Simulation summary

Mg3Cd2O4(OH)2 in P-3m1 was studied in r²SCAN + SOC, where its r2SCAN band gap with spin-orbit coupling equals 2.58 eV. ScAu8Zn2 in C2/m was studied in DFT-r2SCAN, where its incompressibility equals 135 GPa. Sulfur-site oxygen (O(S)) in IrSbS in Pbca (under the most favorable growth conditions for the defect) was studied in r²SCAN with HSE06 band edges (remark: further charges may be stable), where its ΔEf(q = 0) with the Fermi energy at the VBM equals 1.13 eV and its ΔEf(q = -2) with the Fermi energy at the VBM equals 5.30 eV. LaCu2Zn in R-3m was studied in DFT-r2SCAN, where its CIELAB lightness L* equals 80, its CIE 1976 a* coordinate equals 3, its CIELAB b* equals 6 and its C*ab equals 6. Within r²SCAN+rVV10 with HSE06 band edges, lanthanum-site magnesium (Mg(La)) in La2GeI2 in R-3m (under the most favorable growth conditions for the defect) (remark: further charges may be stable) is found to have a formation energy ΔEf with the Fermi level at the center of the bandgap of 1.33 eV. Within r²SCAN+U+rVV10, Ti2Si2O7 in C2/m is found to have a V/N of 11.0 Å³ per atom. BaYCuTe2S in Cmcm was studied in r²SCAN+rVV10, where its DOS effective mass md* of the conduction band equals 0.47 m_e, its electron effective density of states (Nc) at 300 K equals 8.2e+18 cm^-3, its spacing of the two lowest CBs equals 0.60 eV, its hole effective mass mh* equals 0.56 m_e, its density-of-states mass md* for holes equals 0.71 m_e and its hole effective density of states (Nv) at 300 K equals 1.5e+19 cm^-3. Within DFT-PBEsol, NaZr2PTe2 in R-3m is found to have a DOS within ~0.2 eV of EF of 0.285 states/eV per atom, a G_VRH of 34.70 GPa, an E_Hill of 87.31 GPa, an elastic constant C11 of 114.9 GPa, an elastic constant C12 of 36.23 GPa and an elastic constant C13 of 37.80 GPa. Electrons as charge carriers in WMoTe4 in Cmm2 was studied in r²SCAN + SOC (remark: The undoped crystal's own electrons and holes change the coefficient by 10 μV/K or more up to 10¹⁹ per cm³ at 900 K, and the second set's often at heavier doping and lower temperature too. Those values hang on the gap, and on giving electrons and holes the same relaxation time. r2SCAN usually makes a gap too narrow. HSE06 gives these bands a gap of 1.07 eV), where its Seebeck coefficient at 900 K and a carrier concentration of 1e+18 cm⁻³ equals -303 μV/K, its Seebeck coefficient at 900 K and a carrier concentration of 1e+19 cm⁻³ equals -530 μV/K, its Seebeck coefficient at 900 K and a carrier concentration of 1e+20 cm⁻³ equals -354 μV/K and its Seebeck coefficient at 900 K and a carrier concentration of 1e+21 cm⁻³ equals -168 μV/K. PrOs2Si2 in I4/mmm was studied in Meep, on r²SCAN, where its image contrast of the mask's dense lines equals 97.2 % and its two-pitch best-focus delta of the mask equals 5.7 nm. Within r²SCAN+rVV10, C10H8MnO6 in C2/c is found to have a Néel temperature of 14 K, a T_ord (mean field) of 36 K, a Curie–Weiss temperature of -36 K, a magnon band width of 3.8 meV, a maximum magnon velocity of 2.0 km s⁻¹ and a velocity of the slowest spin waves of 0.69 km s⁻¹. Within DFT-r2SCAN, Ni6PdAl in P4/mmm is found to have an unscreened free-carrier plasma energy ħω_p of 5.41 eV, a smallest principal Drude plasma energy ħω_p of 5.09 eV, a Q_LSP (−ε′/ε″) at 633 nm of 0.58, a solar absorptivity of the opaque material of 30 %, a T_lum (film thickness 10 nm) of 23 % and a hyperbolic bandwidth of 0.00 eV. Within BEEF-vdW, CsCdBi in P4/nmm (+5.4% shear strain between [100] and [001]) is found to have a theoretical electronic band gap of 0.00 eV. Within r²SCAN+rVV10, RbYPuCl6 in P-31c is found to have a saturation magnetisation μ_0M_s of 0.23 T. Pb2TmSbO6 in C2/m was studied in DFT-r2SCAN, where its incompressibility equals 151 GPa. BaSrScGaSnO3 in Pbcm was studied in DFT-r2SCAN, where its V/N equals 19.3 Å³ per atom.